| Compound | Space group | Theory | Result |
|---|---|---|---|
| BaAg2 | Imma | LDA | unit cell volume (12 atoms) 305.0 Å³ |
| Hg4STe3 | P-43m | PBEsol+D3(BJ) | unit cell volume 251.0 Å³; number of formula units Z 1; volume per atom 31.37 Å³ |